DFT results

r2SCAN+rVV10 gives Ag2GeSiSe4 (Pmn21) a hull distance of 54 meV atom⁻¹, a cohesive energy E_c of 3.51 eV atom⁻¹ and a mass density of 5.35 g cm⁻³.